## Nb4WGe3 (space group I4/mcm)
r2SCAN meta-GGA results
ΔE_hull: 3 meV/atom
cohesive energy (E_coh): 6.11 eV/atom
D(E_F): 0.58 per eV per atom
bare electronic specific heat coefficient γ: 10.96 mJ/(mol K²)
density ρ: 9.84 g/cm^3
heat of formation with spin-orbit effects included: -0.445 eV/atom

## Mg2AgAu9 (space group P4/mmm)
r2SCAN meta-GGA results
ΔE_hull: 8 meV/atom
cohesive energy (E_coh): 3.38 eV/atom
D(E_F): 0.28 per eV per atom
bare electronic specific heat coefficient γ: 7.9 mJ/(mol K²)
density ρ: 15.41 g/cm^3
heat of formation with spin-orbit effects included: -0.291 eV/atom